First-principles data

Q: What does HSE06+D3 give for orthorhombic BaCoF4 in Cmc21, no. 36?
A: The spin moment of Co is 2.62 μB.
Experimentally, it has an ordered moment of 3.4 μB (for Co, 4.7 K).

Task: estimate the r2SCAN+D4 result for full-Heusler Co2VGa.
Answer: spin moment of Co 1.11 μB and spin moment of V 0.01 μB

Task: estimate the r2SCAN+U result for RbCoF3 in Pm-3m.
Answer: spin moment of Co 2.64 μB
Measurements on RbCoF3 (phase not stated) find an ordered moment of 3 μB (for Co, 4.2 K).